Calculated properties

r²SCAN+U run on Ba4CuIr2O9 (space group P1) finished: total magnetic moment = 1.00 μB per formula unit
r2SCAN run on Co8RhSe8 (space group No. 225) finished: total magnetic moment = 0.00 μB per formula unit
r2SCAN run on K2BaBi3O9 (space group No. 164) finished: total magnetic moment = 0.00 μB per formula unit
optB88-vdW run on hexagonal Laves phase LaOs2 finished: total magnetic moment = 0.00 μB per formula unit
r²SCANh run on SrAs2 (space group P21/m) finished: total magnetic moment = 0.00 μB per formula unit
PBEsol run on V2O3 (space group R-3) (remark: another spin order may be lower) finished: total magnetic moment = 0.94 μB per formula unit
rVV10 run on WMoVSe6 (space group No. 8) (remark: another spin order may be lower) finished: total magnetic moment = 0.74 μB per formula unit
LDA+U run on MnAuO3 (space group No. 11) (remark: not the ground state) finished: total magnetic moment = 4.0 μB per formula unit